PBEsol gives ThMn2Co3 (P6/mmm) a mean spin polarisation of the phonon-limited current of 20 %, a maximum current spin polarization in any direction (electron–phonon scattering only) of 31 %, an unsigned mean current spin polarisation with phonon scattering alone of 20 % and a ρ_ph(300 K) along the most conductive axis of 23.47 μΩ-cm. PBEsol gives tetragonal GaCo4Mn3 (I4/mmm, No. 139) a mean spin polarisation of the phonon-limited current of 100 %, a maximum current spin polarization in any direction (electron–phonon scattering only) of 100 %, an unsigned mean current spin polarisation with phonon scattering alone of 100 % and a ρ_ph(300 K) along the most conductive axis of 36.41 μΩ-cm.